Computed values

Q: What does DFT (r2SCAN) give for tetragonal AgCaCuSn2 (I-4m2)?
A: The ⟨q_Bader⟩(Ca) is 1.43 e, the ⟨q_Bader⟩(Cu) is -0.20 e, the ⟨q_Bader⟩(Ag) is -0.44 e and the ⟨q_Bader⟩(Sn) is -0.39 e.

Task: estimate the DFT (r2SCAN) result for Au2Sb (C2/m).
Answer: ⟨q_Bader⟩(Au) -0.32 e and ⟨q_Bader⟩(Sb) 0.63 e

Q: What does r2SCAN+U+rVV10 give for rhombohedral Br8Li3MnNa3 (R-3m)?
A: The ⟨q_Bader⟩(Na) is 0.87 e, the ⟨q_Bader⟩(Li) is 0.91 e, the ⟨q_Bader⟩(Mn) is 1.35 e and the ⟨q_Bader⟩(Br) is -0.84 e.

Q: What does DFT (r2SCAN) give for KNaCd3O4 (Cm)?
A: The ⟨q_Bader⟩(K) is 0.84 e, the ⟨q_Bader⟩(Na) is 0.85 e, the ⟨q_Bader⟩(Cd) is 1.13 e and the ⟨q_Bader⟩(O) is -1.27 e.

Task: estimate the DFT (r2SCAN) result for cubic Cu3Sb4Sm3 (I-43d).
Answer: ⟨q_Bader⟩(Sm) 1.57 e, ⟨q_Bader⟩(Cu) -0.42 e and ⟨q_Bader⟩(Sb) -0.86 e

Task: estimate the r2SCAN+rVV10 result for monoclinic BrCs2O2 (C2/m).
Answer: ⟨q_Bader⟩(Cs) 0.86 e, ⟨q_Bader⟩(Br) -0.82 e and ⟨q_Bader⟩(O) -0.44 e

Task: estimate the DFT (r2SCAN) result for orthorhombic BaGe2Rh3 (Imma).
Answer: ⟨q_Bader⟩(Ba) 1.25 e, ⟨q_Bader⟩(Rh) -0.54 e and ⟨q_Bader⟩(Ge) 0.18 e

Q: What does r2SCAN+rVV10 give for triclinic RbS2Sb (P-1)?
A: The ⟨q_Bader⟩(Rb) is 0.82 e, the ⟨q_Bader⟩(Sb) is 1.17 e and the ⟨q_Bader⟩(S) is -0.99 e.

Task: estimate the DFT (r2SCAN) result for tetragonal Ag2AlZn (P4/mmm).
Answer: ⟨q_Bader⟩(Ag) -0.76 e, ⟨q_Bader⟩(Zn) 0.31 e and ⟨q_Bader⟩(Al) 1.20 e

Q: What does DFT (r2SCAN) give for SrGeO2S (Cmcm)?
A: The ⟨q_Bader⟩(Sr) is 1.63 e, the ⟨q_Bader⟩(Ge) is 2.22 e, the ⟨q_Bader⟩(O) is -1.33 e and the ⟨q_Bader⟩(S) is -1.19 e.

Q: What does r2SCAN+rVV10 give for LiInBr2 (Pnma)?
A: The ⟨q_Bader⟩(Li) is 0.90 e, the ⟨q_Bader⟩(In) is 0.72 e and the ⟨q_Bader⟩(Br) is -0.81 e.

Task: estimate the DFT (r2SCAN) result for Ho2Ni2In (Cmmm).
Answer: ⟨q_Bader⟩(Ho) 1.46 e, ⟨q_Bader⟩(Ni) -1.03 e and ⟨q_Bader⟩(In) -0.85 e

Q: What does DFT (r2SCAN) give for hexagonal Au3LiSn4 (P63mc)?
A: The ⟨q_Bader⟩(Li) is 0.88 e, the ⟨q_Bader⟩(Au) is -1.03 e and the ⟨q_Bader⟩(Sn) is 0.55 e.

Task: estimate the DFT (r2SCAN) result for orthorhombic Ag2Ga3Y2 (Cmcm).
Answer: ⟨q_Bader⟩(Y) 1.68 e, ⟨q_Bader⟩(Ag) -0.66 e and ⟨q_Bader⟩(Ga) -0.68 e

Task: estimate the DFT (r2SCAN) result for trigonal Ga2LaYZn2 (P-3m1).
Answer: ⟨q_Bader⟩(La) 1.40 e, ⟨q_Bader⟩(Y) 1.62 e, ⟨q_Bader⟩(Zn) -0.53 e and ⟨q_Bader⟩(Ga) -0.98 e

Task: estimate the r2SCAN+rVV10 result for C12H11NO3S2 (P-1).
Answer: ⟨q_Bader⟩(C) 0.30 e, ⟨q_Bader⟩(H) 0.09 e, ⟨q_Bader⟩(O) -1.19 e, ⟨q_Bader⟩(N) -1.29 e and ⟨q_Bader⟩(S) 0.16 e